[r²SCAN with HSE06 band edges] Y4Ti3GeO14 (R-3m), Mg on Y's site, site 3a at 0 0 0: unpaired electrons (charge +2) = 1, unpaired electrons (charge +1) = 0.00, unpaired electrons (charge 0) = 1, unpaired electrons (charge -1) = 0.00